Cd₅STe₄ in R3m
functional: MACE-MPA-0 (machine-learned potential)
cell volume (hexagonal axes): 1039 Å³
number of formula units Z: 3

KSrBi in Pnma
functional: r2SCAN+rVV10
volume of the conventional unit cell: 492.5 Å³
number of formula units Z: 4

Cd₂Zn₄S₃Te₃ in Cm
functional: MACE-MPA-0 (machine-learned potential)
unit-cell volume: 640.3 Å³
number of formula units Z: 2

BaPd₂P₂ in P4/mmm
functional: PBE
conventional cell volume (5 atoms): 106.0 Å³

InAl₂N₃ in I4̄m2
functional: r2SCAN+D4
volume of the conventional unit cell: 142.4 Å³
number of formula units Z: 2

GeSi₃O₈ in Pmmm
functional: PBE
volume of the unit cell: 102.0 Å³
number of formula units Z: 1

HfZrTiSe₆ in R3
functional: PBE+D3(BJ)
unit cell volume (hexagonal axes): 621.7 Å³
number of atoms in the cell: 27

Mg₂Pt₄Si in I4/mmm
functional: r²SCAN
cell volume (Z = 2): 217.6 Å³
volume per atom: 15.54 Å³